Simulation summary

| Crystal | Symmetry | Functional | Result |
|---|---|---|---|
| Y₅GeTe₅ | C2/m | r2SCAN+rVV10 | imaginary dielectric function ε2 (interband only) at 0.5 eV 2.8; imaginary dielectric function ε2 (interband only) at 0.75 eV 1.5; imaginary dielectric function ε2 (interband only) at 1 eV 1.9; imaginary dielectric function ε2 (interband only) at 1.25 eV 1.6; imaginary dielectric function ε2 (interband only) at 1.5 eV 4.4; imaginary dielectric function ε2 (interband only) at 2 eV 5.3 |
| SrAg6Ga4 | P-6m2 | r²SCAN | imaginary dielectric function ε2 (interband only) at 3 eV 7.1; imaginary dielectric function ε2 (interband only) at 5 eV 5.1 |
| ScNiIrSn | F4̄3m | r²SCAN | imaginary dielectric function ε2 (interband only) at 3 eV 12; imaginary dielectric function ε2 (interband only) at 5 eV 13 |
| LuCuSi | P6₃/mmc | r²SCAN | imaginary dielectric function ε2 (interband only) at 0.5 eV 7.1; imaginary dielectric function ε2 (interband only) at 0.75 eV 24; imaginary dielectric function ε2 (interband only) at 1 eV 58; imaginary dielectric function ε2 (interband only) at 1.25 eV 35; imaginary dielectric function ε2 (interband only) at 1.5 eV 22; imaginary dielectric function ε2 (interband only) at 2 eV 19 |
| PdPt₄ | Immm | r²SCAN | imaginary dielectric function ε2 (interband only) at 3 eV 11; imaginary dielectric function ε2 (interband only) at 5 eV 4.5 |
| CaMg₇Ni₅ | Imm2 | r²SCAN | imaginary dielectric function ε2 (interband only) at 3 eV 13; imaginary dielectric function ε2 (interband only) at 5 eV 3.5 |
| Hf5Ru4Pd | P4/mmm | r²SCAN | imaginary dielectric function ε2 (interband only) at 0.5 eV 62; imaginary dielectric function ε2 (interband only) at 0.75 eV 31; imaginary dielectric function ε2 (interband only) at 1 eV 36; imaginary dielectric function ε2 (interband only) at 1.25 eV 28; imaginary dielectric function ε2 (interband only) at 1.5 eV 19; imaginary dielectric function ε2 (interband only) at 2 eV 18 |
| La₃PdIn₅ | P6̄2m | r²SCAN | imaginary dielectric function ε2 (interband only) at 0.5 eV 27; imaginary dielectric function ε2 (interband only) at 0.75 eV 27; imaginary dielectric function ε2 (interband only) at 1 eV 35; imaginary dielectric function ε2 (interband only) at 1.25 eV 35; imaginary dielectric function ε2 (interband only) at 1.5 eV 27; imaginary dielectric function ε2 (interband only) at 2 eV 25 |
| Sr₂Cu₃SnGe₄ | P4̄m2 | r²SCAN | imaginary dielectric function ε2 (interband only) at 3 eV 17; imaginary dielectric function ε2 (interband only) at 5 eV 7.6 |
| LiPaNi₄ | F4̄3m | r²SCAN | imaginary dielectric function ε2 (interband only) at 0.5 eV 125; imaginary dielectric function ε2 (interband only) at 0.75 eV 55; imaginary dielectric function ε2 (interband only) at 1 eV 37; imaginary dielectric function ε2 (interband only) at 1.25 eV 23; imaginary dielectric function ε2 (interband only) at 1.5 eV 37; imaginary dielectric function ε2 (interband only) at 2 eV 24 |
| AgGa₄Bi | C2/m | r²SCAN | imaginary dielectric function ε2 (interband only) at 3 eV 15; imaginary dielectric function ε2 (interband only) at 5 eV 3.7 |
| Pd₆InSb | P4/mmm | r²SCAN | imaginary dielectric function ε2 (interband only) at 3 eV 11; imaginary dielectric function ε2 (interband only) at 5 eV 5.9 |